Simulation summary

compound & symmetry & case & method & remark & computed band-gap energy [eV] \\
\hline
tetragonal Rb₄K₂OTe₂ & I4/mmm & - & DD-RSH-CAM & - & 3.0 \\
tetragonal K₂TeBr₄I₂ & I4/m & - & DFT-LDA & - & 1.8 \\
orthorhombic RbLuFeO₃ & Cmcm & - & HSE06 hybrid DFT & - & 2.4 \\
C16H10CdN4O4S2 & P-1 & - & HSE06 hybrid DFT & - & 3.7 \\
monoclinic BSCl & P2₁/m & - & GW (G₀W₀@PBE) & - & 4.4 \\
orthorhombic GaIn₃N₄ & Imm2 & - & r2SCAN meta-GGA & - & 0.2 \\
(100) tetragonal InGa₂As₂Sb surface & I-4m2 & d_slab = 6.3 Å & DFT (PBEsol) & - & 0.0 \\
monoclinic CaTe₂O₅ & P2₁/c & - & r2SCAN meta-GGA & - & 3.9 \\
orthorhombic Ca₃MgO₄ & Cmmm & - & PBE0 & - & 6.4 \\
rhombohedral Hg₇S₅Se₂ & R3m & - & HSE06 hybrid DFT & - & 0.0 \\
monoclinic Pd₅Au₂ & C2/c & - & r2SCAN meta-GGA & - & 0.0 \\
trigonal BaTa₂Se₆ & P-31m & - & HSE06 hybrid DFT & - & 1.7 \\
trigonal HfMo₃C₂N₂ & P3m1 & - & HSE06 hybrid DFT & - & 0.0 \\
C7H7ClN4 & P21/c & - & HSE06 hybrid DFT & - & 5.2 \\
hexagonal TmPdZn & P-62m & - & r2SCAN meta-GGA & 4f levels left out & 0.0 \\
orthorhombic Sr₂MgSnS₅ & Cmc2₁ & - & HSE06 hybrid DFT & - & 1.6 \\
cubic ZrFeRuSn & F-43m & - & HSE06 hybrid DFT & - & 0.0 \\
orthorhombic Cd₂Zn₂S₃Se & Pmm2 & - & SCAN & - & 1.6 \\
monoclinic Zr₆AlGe & C2 & - & r2SCAN meta-GGA & - & 0.0 \\
monoclinic PNO₂F₆ & C2/m & (001)-plane biaxial strain: -2% & B1WC & - & 5.4 \\
orthorhombic NaCdSb & Pnma & - & HSE06 hybrid DFT & - & 0.6 \\
orthorhombic Cu₃TaTe₂S₂ & Cmm2 & - & HSE06 hybrid DFT & - & 1.9 \\
ScGa4N5 & I-4m2 & on the lattice of ScAl4N5 & DFT (PBEsol) & - & 2.1 \\
tetragonal CaTiIr₂Si & I-4m2 & - & HSE06 hybrid DFT & - & 0.0 \\
La2Rh2Pd & P4/mbm & (100) surface, 11.0 Å film & HISS & - & 0.0 \\
SrCaPd2Al6 & Amm2 & - & DFT-LDA & - & 0.0 \\
tetragonal WMo & P4/nmm & - & r2SCAN meta-GGA & - & 0.0 \\
monoclinic Mg₂RhSi₂ & C2/m & - & r2SCAN meta-GGA & - & 0.0 \\
monoclinic Zr₂TaTe₆ & C2/m & - & TPSS & - & 0.0 \\
tetragonal Zr₅IrIn₄ & P4/mmm & - & DFT (PBEsol) & - & 0.0 \\
rhombohedral Ca₂Ni₁₇ & R-3m & - & r2SCAN meta-GGA & - & 0.0 \\
BeCdGe2As4 & I-4 & - & HSE06 hybrid DFT & - & 1.0 \\